Calculated properties

crystal, symmetry, theory, remark, result
Nb2AuC, P63/mmc, PBEsol+DMFT, -, Sommerfeld coefficient γ 5.200 mJ/(mol K²)
InTi2N MAX phase, -, PBEsol+DMFT, -, Sommerfeld coefficient γ 6.748 mJ/(mol K²)
Zn4CuFe, C2/m, DFT (r2SCAN), -, E_above_hull 63 meV/atom; cohesive energy 2.42 eV per atom; electronic density of states at the Fermi level N(E_F) 0.33 per eV per atom; unenhanced Sommerfeld coefficient γ 4.68 mJ/(mol K²); theoretical density 8.11 g/cm^3
3C-GeC, -, DFT (r2SCAN), -, isotropically averaged linear thermal expansion coefficient (TEC) at room temperature 3.443 10⁻⁶/K; Grüneisen constant γ at room temperature 0.859; isobaric heat capacity at room temperature 32.68 J/(mol K); entropy at 298.15 K 28.04 J/(mol K)
Zn2Ir2SrB, P4/mmm, DFT (r2SCAN), -, E_above_hull 10 meV/atom; cohesive energy 4.70 eV per atom; electronic density of states at the Fermi level N(E_F) 0.37 per eV per atom; unenhanced Sommerfeld coefficient γ 5.22 mJ/(mol K²); theoretical density 10.24 g/cm^3; E_form (SOC) -0.490 eV per atom
alpha-V2Zn2O7, -, "r²SCAN, quasi-harmonic to first order, at constant pressure, with the electrons' part, if any", -, r2SCAN-calculated heat capacity Cp at room temperature 205 J/(mol K)
DySb, Pm-3m, r²SCAN+rVV10, 4f levels left out, E_above_hull 428 meV/atom; electronic density of states at the Fermi level N(E_F) 0.48 per eV per atom; unenhanced Sommerfeld coefficient γ 2.28 mJ/(mol K²); theoretical density 8.84 g/cm^3; E_form (SOC) -0.968 eV per atom
Ni4GeSi3, Pm, DFT (r2SCAN), -, E_above_hull 23 meV/atom; cohesive energy 4.97 eV per atom; electronic density of states at the Fermi level N(E_F) 0.26 per eV per atom; unenhanced Sommerfeld coefficient γ 4.96 mJ/(mol K²); theoretical density 6.64 g/cm^3
Pd5Ge, C2/m, DFT (r2SCAN), -, E_above_hull 38 meV/atom; cohesive energy 4.34 eV per atom; electronic density of states at the Fermi level N(E_F) 0.54 per eV per atom; unenhanced Sommerfeld coefficient γ 7.68 mJ/(mol K²); theoretical density 11.21 g/cm^3
spinel Sc2MnS4, -, "r²SCAN, quasi-harmonic to first order, at constant pressure, with the electrons' part, if any", -, r2SCAN-calculated heat capacity Cp at room temperature 158.9 J/(mol K)
AuP, Imma, DFT (r2SCAN), -, S_vib(50 K) 15.4 J/(mol K); S_vib(100 K) 31.6 J/(mol K); S_vib(200 K) 54.6 J/(mol K); S_vib(298 K) 71.0 J/(mol K); S_vib(600 K) 103.4 J/(mol K); S_vib(1000 K) 128.4 J/(mol K)
Ga3Au2Ba, P6/mmm, DFT (r2SCAN), -, E_above_hull 100 meV/atom; cohesive energy 3.36 eV per atom; electronic density of states at the Fermi level N(E_F) 0.37 per eV per atom; unenhanced Sommerfeld coefficient γ 5.22 mJ/(mol K²); theoretical density 9.57 g/cm^3; E_form (SOC) -0.459 eV per atom
Al4BeCo2, Cmmm, "a learned potential, harmonic, on a structure that the potential relaxed and DFT didn't", -, "MLIP ratio of the top to the bottom of the first phonon gap (1 if gapless) 1; zero-point vibrational energy (ZPVE) from a machine-learning interatomic potential 52.0 meV/atom; S_vib (298 K, MLIP) 152.6 J/(mol K)"
Mg3TeO6, R-3, DFT (r2SCAN), -, "C_V,m at 50 K 12 J/(mol K); C_V,m at 100 K 55 J/(mol K); C_V,m at 200 K 136 J/(mol K); C_V,m at 298 K 181 J/(mol K); C_V,m at 600 K 228 J/(mol K); C_V,m at 1000 K 241 J/(mol K)"
Zr2RbN3, P-3m1, "r²SCAN, harmonic", -, "upper edge divided by lower edge of the lowest-frequency gap in the r2SCAN phonon spectrum (set to 1 without a gap) 1; E_ZPE (r2SCAN) 59.7 meV/atom; S_vib(298 K, r2SCAN) 130.8 J/(mol K)"
EuRbSiS4, P212121, r²SCAN+rVV10, -, S_vib(50 K) 34.3 J/(mol K); S_vib(100 K) 87.5 J/(mol K); S_vib(200 K) 171.5 J/(mol K); S_vib(298 K) 231.0 J/(mol K); S_vib(600 K) 345.1 J/(mol K); S_vib(1000 K) 432.6 J/(mol K)